Computed values

Q: What does MACE-MPA-0 (machine-learned potential) give for Ga5B3N6As2 in P3m1 (remark: without LO-TO splitting)?
A: The highest Γ-point phonon frequency is 985 1/cm.